Formula & Space group & Functional & Remark & Result \\
\hline
MoSrF6 & R-3m & rev-vdW-DF2 & another spin order may be lower & magnetic moment per formula unit 2.0 μB \\
Eu2SeS & P4/mmm & PW91 & another spin order may be lower & magnetic moment per formula unit 13.89 μB \\
B1 ZnO & - & HSE06 & - & net magnetic moment 0.00 μB/formula unit \\
Ni2NaKO4 & C2/m & HSE06 & the magnetic order is undecided & total magnetic moment 0.00 μB per formula unit \\